Calculated properties

According to PET-MAD-S 1.6 (machine-learned potential), Mg6S3Se2Te in P3m1 has a unit-cell volume (Z = 1) of 306.4 Å³.
According to DFT-PBE, SrSeS in Cc has a unit-cell volume of 334.7 Å³ and a number of formula units Z of 4.
According to MACE-MPA-0 (machine-learned potential), MoIrCo in P21/m has a unit-cell volume (6 atoms) of 80.95 Å³.
At the DFT-r2SCAN level, Cs5GeO3(NH)(NH2) in C2/m shows a unit-cell volume (Z = 4) of 1207 Å³.
At the DFT-r2SCAN level, TiNbO4 in Cmmm shows a unit-cell volume of 133.3 Å³ and a number of atoms in the cell of 12.
According to r2SCAN+rVV10, TlScSe2 in P63/mmc has a unit-cell volume of 204.6 Å³ and a number of atoms in the cell of 8.
At the DFT-r2SCAN level, fergusonite lutetium niobate in C2/c shows a unit-cell volume (Z = 4) of 284.6 Å³ and a volume per atom of 11.86 Å³.
At the DFT-HSE06 level, Ta5Ni in C2/m shows a unit-cell volume (12 atoms) of 202.7 Å³ and a volume per atom of 16.89 Å³.
According to DFT-r2SCAN, AcAsO in Cmcm has a unit-cell volume (12 atoms) of 266.3 Å³.
At the SCAN level, BaInGeH in P3m1 shows a unit-cell volume of 95.38 Å³, a number of atoms in the cell of 4 and a volume per atom of 23.85 Å³.
At the DFT-PBEsol level, Co5Pd3SiGe3 in P3m1 shows a unit-cell volume (12 atoms) of 149.3 Å³.
According to Stillinger-Weber (force field), 36R-zinc sulphide in R3m has a unit-cell volume (hexagonal axes, 72 atoms) of 1422 Å³.
At the PET-OMat-S (machine-learned potential) level, HfTiMn2Cu8Ga4 in I4/mmm shows a unit-cell volume of 440.2 Å³ and a number of formula units Z of 2.
At the DFT-PBEsol level, TiAl3Co2Cu4 in Amm2 shows a unit-cell volume of 241.4 Å³, a number of atoms in the cell of 20 and a volume per atom of 12.07 Å³.
At the SevenNet-l3i5 (machine-learned potential) level, Hf3ZrO8 in Cmmm shows a unit-cell volume of 264.5 Å³ and a number of formula units Z of 2.
At the PET-OMAD-S (machine-learned potential) level, La6Al7 in R-3m shows a unit-cell volume (hexagonal axes, Z = 3) of 945.6 Å³ and a volume per atom of 24.25 Å³.
According to EAM (force field), Ni2CuAg5Al2 in Pm has a unit-cell volume of 154.8 Å³ and a number of formula units Z of 1.
According to DFT-PBEsol, Ga6AlP6Sb in R3m has a unit-cell volume (hexagonal axes, 42 atoms) of 892.4 Å³ and a volume per atom of 21.25 Å³.
According to DFT-r2SCAN, YAlB2O6 in R-3 has a unit-cell volume (hexagonal axes, 30 atoms) of 291.9 Å³.
According to DFT-r2SCAN, La2YO4 in R-3m has a unit-cell volume (hexagonal axes) of 334.5 Å³ and a number of formula units Z of 3.
At the DFT-r2SCAN level, thortveitite-type cadmium pyrovanadate shows a unit-cell volume (Z = 2) of 309.3 Å³.
At the DFT-PBEsol level, Sn2Sb2Se5 in Cm shows a unit-cell volume of 493.1 Å³, a number of atoms in the cell of 18 and a volume per atom of 27.40 Å³.
According to DFT-r2SCAN, GaAl2B2Sb5 in R3m has a unit-cell volume (hexagonal axes, 60 atoms) of 1487 Å³.
According to SOGGA11, Hg4TeS3 in P-43m has a unit-cell volume of 249.1 Å³ and a number of formula units Z of 1.
At the DFT-r2SCAN level, NiB4 in R-3m shows a unit-cell volume (hexagonal axes, Z = 3) of 109.0 Å³.
At the HSE06+D3(BJ) level, V2CdCl6 in C2/m (remark: not the ground state) shows a unit-cell volume of 398.0 Å³, a number of atoms in the cell of 18 and a volume per atom of 22.11 Å³.
According to PBE+U, Ba3ScMnO6 in C2/c has a unit-cell volume of 699.2 Å³, a number of atoms in the cell of 44 and a volume per atom of 15.89 Å³.
At the DFT-PBEsol level, monoclinic zirconium dioxide in P21/c shows a unit-cell volume (Z = 4) of 139.8 Å³.
At the DFT-PBEsol level, SrHgO2 in R-3m shows a unit-cell volume (hexagonal axes, Z = 3) of 240.9 Å³.
At the MACE-MPA-0 (machine-learned potential) level, Nb2CoAl3 in Cmmm shows a unit-cell volume (Z = 2) of 184.4 Å³ and a volume per atom of 15.37 Å³.
At the DFT-HSE06 level, MoRh2Zn in Pmmm shows a unit-cell volume (Z = 1) of 55.84 Å³.
According to DFT-PBE, V2O3 (vanadium(III) oxide) in R-3m has a unit-cell volume (hexagonal axes, Z = 3) of 283.3 Å³.